Computed values

[r²SCAN] BiGa2RuO8 (Cmmm): elastic stiffness C11 = 450 GPa, elastic stiffness C12 = 39.0 GPa, elastic stiffness C13 = 98.3 GPa, elastic stiffness C22 = 336 GPa, elastic stiffness C23 = 189 GPa, elastic stiffness C33 = 416 GPa
[r²SCAN] Sr2Rh3PtGe4 (P-4m2): elastic stiffness C11 = 146 GPa, elastic stiffness C12 = 87.9 GPa, elastic stiffness C13 = 102 GPa, elastic stiffness C33 = 148 GPa, elastic stiffness C44 = 50.3 GPa, elastic stiffness C66 = 9.3 GPa
[r²SCAN] Y3Ga4Si2 (C2/m): elastic stiffness C46 = -2.3 GPa
[r²SCAN] CaLaCu2 (P21/m): elastic stiffness C46 = 2.8 GPa
[r²SCAN+rVV10] Cs2O2 (Immm): elastic stiffness C44 = 0.8 GPa, elastic stiffness C55 = 4.7 GPa, elastic stiffness C66 = 10.0 GPa
[r²SCAN] ScHf2ZrP4 (P2/m): elastic stiffness C44 = 114 GPa, elastic stiffness C55 = 113 GPa, elastic stiffness C66 = 84.7 GPa, elastic stiffness C15 = -40.9 GPa, elastic stiffness C25 = 40.7 GPa, elastic stiffness C35 = -0.4 GPa
[r²SCAN] Ba3Ta2O7 (I4/mmm): elastic stiffness C11 = 303 GPa, elastic stiffness C12 = 82.7 GPa, elastic stiffness C13 = 80.8 GPa, elastic stiffness C33 = 241 GPa, elastic stiffness C44 = 50.1 GPa, elastic stiffness C66 = 70.3 GPa
[r²SCAN+U] Mn2TiV3(PO4)6 (P1): elastic stiffness C45 = 1.6 GPa, elastic stiffness C46 = -3.5 GPa, elastic stiffness C56 = -3.6 GPa